We ran GAM on hexagonal AsPtSr (space group #194) and found that its density of electronic states g(E) within roughly 0.2 eV on either side of the Fermi level is 0.709 states/eV per atom. We ran vdW-DF2 on cubic Al₂In₆O (space group #225) and found that its density of electronic states g(E) within roughly 0.2 eV on either side of the Fermi level is 0.628 states/eV per atom. We ran DFT (LDA) on tetragonal AgGa₂Sc₂ (space group #127) and found that its density of electronic states g(E) within roughly 0.2 eV on either side of the Fermi level is 0.675 states/eV per atom. When BaCuBi (space group P-6m2) is calculated with vdW-DF2, the density of electronic states g(E) within roughly 0.2 eV on either side of the Fermi level is 0.083 states/eV per atom. When Mn2CoGa (space group P4mm) (on the lattice of Mn2CoAl) is calculated with PBEsol+SOC, the density of electronic states g(E) within roughly 0.2 eV on either side of the Fermi level is 0.923 states/eV per atom, the maximum local spin moment is 2.905 μ_B and the highest atom-resolved orbital moment mL in absolute value is 0.043 μ_B. We ran DFT (LDA) on Ti2P2TeSe (space group Imm2) and found that its density of electronic states g(E) within roughly 0.2 eV on either side of the Fermi level is 0.091 states/eV per atom. When HfAgSi2 (space group P4/nmm) (on the lattice of HfCuSi2) is calculated with DFT-PBEsol, the density of electronic states g(E) within roughly 0.2 eV on either side of the Fermi level is 0.339 states/eV per atom, the Voigt–Reuss–Hill shear modulus is 100.3 GPa, the Hill-averaged Young's modulus is 257.6 GPa, the elastic stiffness coefficient c11 is 310.2 GPa, the elastic stiffness coefficient c12 is 195.5 GPa and the elastic stiffness coefficient c13 is 133.1 GPa. When hexagonal AuGaPt (space group #194) (keeping the PtNiGa lattice) is calculated with TASK, the density of electronic states g(E) within roughly 0.2 eV on either side of the Fermi level is 0.275 states/eV per atom. We ran HSE06+D3(BJ) on trigonal NbS₂Se₂Sn (space group #164) (biaxial ε∥ = -0.5%, (0001) plane) and found that its density of electronic states g(E) within roughly 0.2 eV on either side of the Fermi level is 0.271 states/eV per atom. We ran BLYP on trigonal H₆Na₂NiPd (space group #164) and found that its density of electronic states g(E) within roughly 0.2 eV on either side of the Fermi level is 0.126 states/eV per atom. When tetragonal B₂CoIrSc (space group #119) is calculated with DFT-PBEsol, the density of electronic states g(E) within roughly 0.2 eV on either side of the Fermi level is 0.503 states/eV per atom, the Voigt–Reuss–Hill shear modulus is 125.4 GPa, the Hill-averaged Young's modulus is 316.1 GPa, the elastic stiffness coefficient c11 is 359.1 GPa, the elastic stiffness coefficient c12 is 165.3 GPa and the elastic stiffness coefficient c13 is 149.8 GPa. We ran PBEsol+SOC on CsAgAlF6 (space group C2) and found that its density of electronic states g(E) within roughly 0.2 eV on either side of the Fermi level is 0.701 states/eV per atom. We ran DFT-HSE06 on orthorhombic B₃CV₆ (space group #38) and found that its density of electronic states g(E) within roughly 0.2 eV on either side of the Fermi level is 0.212 states/eV per atom. When gray tin (Sn) (-0.8% [001] uniaxial strain) is calculated with LDA+SOC, the density of electronic states g(E) within roughly 0.2 eV on either side of the Fermi level is 0.089 states/eV per atom. We ran rev-vdW-DF2 on the (100) surface of SrAg2Al2 (space group I4/mmm) (6.5 Å film) and found that its density of electronic states g(E) within roughly 0.2 eV on either side of the Fermi level is 0.485 states/eV per atom. When MgGdAg (space group P-62m) is calculated with BEEF-vdW (remark: not the ground state), the density of electronic states g(E) within roughly 0.2 eV on either side of the Fermi level is 1.218 states/eV per atom, the spin polarisation of the electronic states near the Fermi level is -20.15 % and the maximum local spin moment is 6.827 μ_B. When tetragonal CaLa₂Zn₃ (space group #123) is calculated with DFT-PBEsol, the density of electronic states g(E) within roughly 0.2 eV on either side of the Fermi level is 0.767 states/eV per atom, the Voigt–Reuss–Hill shear modulus is 26.04 GPa, the Hill-averaged Young's modulus is 65.51 GPa, the elastic stiffness coefficient c11 is 66.50 GPa, the elastic stiffness coefficient c12 is 35.50 GPa and the elastic stiffness coefficient c13 is 32.84 GPa. We ran DFT-r2SCAN on tetragonal CuLa₃N₃ (space group #123) and found that its density of electronic states g(E) within roughly 0.2 eV on either side of the Fermi level is 0.206 states/eV per atom, its Voigt–Reuss–Hill shear modulus is 63.09 GPa, its Hill-averaged Young's modulus is 161.2 GPa, its elastic stiffness coefficient c11 is 199.7 GPa, its elastic stiffness coefficient c12 is 79.12 GPa and its elastic stiffness coefficient c13 is 66.25 GPa. When the (100) surface of Mn2Ge (space group I4/mmm) (8.8 Å film) is calculated with DFT-PBEsol, the density of electronic states g(E) within roughly 0.2 eV on either side of the Fermi level is 0.818 states/eV per atom, the spin polarisation of the electronic states near the Fermi level is 3.90 % and the maximum local spin moment is 3.297 μ_B. When monoclinic Ag₈In₃(110) (space group #12) (11.2 Å thick layer) is calculated with HISS, the density of electronic states g(E) within roughly 0.2 eV on either side of the Fermi level is 0.244 states/eV per atom. When trigonal CuGa₂Hf₂Ni₃ (space group #156) (+0.75% [0001] uniaxial strain) is calculated with DFT-PBEsol, the density of electronic states g(E) within roughly 0.2 eV on either side of the Fermi level is 0.458 states/eV per atom, the strain-induced change in total energy is 0.561 meV atom⁻¹ and the axial stress under uniaxial loading (tensile positive) is 1.749 GPa. We ran DFT-PBEsol on CoNiFeCu (space group Pmm2) (-1.5% biaxial strain in the (001) plane) and found that its density of electronic states g(E) within roughly 0.2 eV on either side of the Fermi level is 0.784 states/eV per atom, its spin polarisation of the electronic states near the Fermi level is -54.09 %, its maximum local spin moment is 2.517 μ_B, its strain-induced change in total energy is 6.161 meV atom⁻¹ and its average of the two in-plane principal stresses (tension taken as positive) is -6.082 GPa. When the (110) surface of MnIr4 (space group I4/m) (4.2 Å film) is calculated with DFT-r2SCAN (remark: not the ground state), the density of electronic states g(E) within roughly 0.2 eV on either side of the Fermi level is 1.164 states/eV per atom, the spin polarisation of the electronic states near the Fermi level is 26.31 % and the maximum local spin moment is 3.638 μ_B. We ran HSE06+D3(BJ) on TaSeTe (space group P3m1) and found that its density of electronic states g(E) within roughly 0.2 eV on either side of the Fermi level is 0.519 states/eV per atom and its average Fermi velocity is 5.650 10⁵ m/s.